Calculated properties

SevenNet-l3i5 (machine-learned potential) run on RbNaGeF6 (space group P3m1) finished: unit cell volume = 153.2 Å³, number of formula units Z = 1
LDA run on WPtMo2S8 (space group P-6m2) finished: unit cell volume = 205.4 Å³, number of formula units Z = 1, volume per atom = 17.11 Å³
HSE06 run on ZnThN2 (space group Pnma) finished: unit cell volume (16 atoms) = 241.8 Å³
HSE06 run on NbSb (space group P213) finished: unit cell volume (8 atoms) = 157.6 Å³
r2SCAN+U run on CoMnFeO4 (space group Imma) finished: unit cell volume = 302.7 Å³, number of atoms in the cell = 28
PBEsol run on Ta2WAl (space group P4/mmm) finished: unit cell volume = 66.21 Å³, number of atoms in the cell = 4
r2SCAN run on ScZr3N5 (space group P-1) finished: unit cell volume = 236.3 Å³, number of atoms in the cell = 18
PET-OMat-S (machine-learned potential) run on Ga4Al2P3As3 (space group P-4m2) finished: unit cell volume (12 atoms) = 266.8 Å³